PBEsol+DMFT gives the neutral point defect v(Sr) (site 1 of 2) in strontium zirconium iron oxide Sr3ZrFe2O9 (space group P-3m1) (supercell size: 45 atoms) a largest long-lived d-shell local moment in the paramagnetic state of 3.537 μB and a largest unscreened (instantaneous) d-shell local moment of 3.727 μB.